DFT results

According to r2SCAN+U, Mg3Ti3O8 (C2/m) (remark: not an altermagnet) has a current spin polarization along the optimal direction of 0.00 %, a largest altermagnetic splitting between spin-up and spin-down bands of 0.00 eV and a mean altermagnetic spin-splitting energy ⟨ΔE⟩ of 0.000 eV.